First-principles data

According to DFT-r2SCAN, a (001)-oriented surface of MgNi2Sn2 in Pmmn (outermost layer Ni, subsurface Sn) has a work function of 4.20 eV.
At the DFT-r2SCAN level, the (100) surface of Zn3Al5 in P4/mmm (ending in half a plane of Zn2Al2 over ZnAl3) shows a work function of 4.17 eV.
According to DFT-r2SCAN, a (211)-oriented surface of L12-ordered NiPt3 has a work function of 5.15 eV.
According to DFT-PBEsol, the (11-20) surface of Ti2PdN in R-3m (7.3 Å film) has a work function of 3.56 eV.
According to r2SCAN+rVV10, a (01-12)-oriented surface of ordered HgSe0.8S0.2 in R3m (outermost layer Se, subsurface Hg, Se, Hg and S) has a work function of 5.72 eV.
At the r2SCAN+rVV10 level, a (102)-oriented surface of ThNbC2 in Pnma shows a work function of 2.97 eV.
According to DFT-r2SCAN, a (010)-oriented surface of Mn3Fe in Immm has a work function of 4.46 eV.
At the DFT-r2SCAN level, a (101)-oriented surface of ScRh4In3 in I4/mmm (outermost layer a half layer of Rh, subsurface In, Rh, In, Rh and Sc) shows a work function of 4.59 eV.
According to DFT-r2SCAN, a (10-11)-oriented surface of Mg13Ir3 in R-3c (outermost layer 2 Mg, subsurface Mg) has a work function of 3.70 eV.
At the OFR2 level, a (001)-oriented surface of CuTeSe in P213 (12.6 Å film) shows a work function of 4.82 eV.
According to DFT-PBEsol, a (010)-oriented surface of PdAg4Sn in C2/m (4.3 Å film) has a work function of 4.38 eV.
At the DFT-r2SCAN level, a (101)-oriented surface of SrPdIn in Pnma shows a work function of 2.71 eV.
According to r2SCAN+D3(BJ)-ATM, a (11-20)-oriented surface of MgTi4InN2 in P-6m2 (7.6 Å film) has a work function of 3.47 eV.
At the DFT-r2SCAN level, the (211) surface of Sc2Co in I4/mcm (ending in Co over Sc) shows a work function of 2.96 eV.
At the DFT-r2SCAN level, a (170)-oriented surface of Zr2CuGe4 in Cmcm shows a work function of 4.31 eV.
According to DFT-r2SCAN, the (001) surface of Ti3Se4 in C2/m (ending in half a plane of Se over half a plane of Ti, half a plane of Se and Ti) has a work function of 4.46 eV.
According to DFT-r2SCAN, a (001)-oriented surface of TiRu4Al3 in I4/mmm (outermost layer 2 Ru, subsurface TiAl) has a work function of 4.08 eV.
According to DFT-r2SCAN, a (20-1)-oriented surface of Mg2PtGe2 in C2/m has a work function of 3.69 eV.
At the DFT-r2SCAN level, a (10-12)-oriented surface of HfZr2Rh3 in P-3m1 shows a work function of 3.88 eV.
According to r2SCAN+rVV10, a (10-10)-oriented surface of FeZr6Br12 in R-3 has a work function of 3.59 eV.
At the DFT-r2SCAN level, a (0001)-oriented surface of Mg2Pd3Sn in P-3m1 (outermost layer Pd, subsurface Sn) shows a work function of 4.40 eV.
At the DFT-r2SCAN level, a (111)-oriented surface of V3Fe in Pm-3n (outermost layer Fe, subsurface 3 V) shows a work function of 4.02 eV.
According to DFT-r2SCAN, the (101) surface of CaAg2 in Imma (ending in Ca over 2 Ag) has a work function of 2.61 eV.
At the DFT-HSE06 level, a (10-10)-oriented surface of YGa3Al2 in P-3m1 (3.9 Å film) shows a work function of 4.32 eV.
According to DFT-r2SCAN, a (10-1)-oriented surface of NiPt3Si4 in P21/m (outermost layer PtSi, subsurface Ni) has a work function of 5.13 eV.
At the r2SCAN+rVV10 level, the (110) surface of CeSb2 in Cmce (ending in CeSb2 over CeSb2) shows a work function of 3.74 eV.
At the DFT-r2SCAN level, a (101)-oriented surface of ThPS in P4/nmm (outermost layer S, subsurface P) shows a work function of 3.91 eV.
At the DFT-HSE06 level, a (101)-oriented surface of Ti4VGe3 in I4/mcm (4.4 Å film) shows a work function of 3.87 eV.
According to DFT-r2SCAN, a (100)-oriented surface of CaCo2Ga3 in Cmcm (outermost layer CaGa, subsurface Ga) has a work function of 3.56 eV.
At the DFT-r2SCAN level, a (001)-oriented surface of InSn2 in I4/mmm (7.4 Å film) shows a work function of 4.05 eV.
According to DFT-r2SCAN, a (10-10)-oriented surface of CaYPd4In2 in P-6m2 (outermost layer a half layer of In, subsurface YPd2) has a work function of 3.87 eV.
According to DFT-r2SCAN, a (210)-oriented surface of Ca3GaO in Pm-3m (outermost layer CaGa, subsurface Ca2O) has a work function of 2.91 eV.